First-principles data

r2SCAN+SOC run on Co1 Fe6 Pt1 (R-3m) finished: magnetocrystalline anisotropy coefficient = -1.58 MJ/m³, magnetocrystalline anisotropy energy = -0.14 meV per magnetic atom, spin magnetization = 2.29 T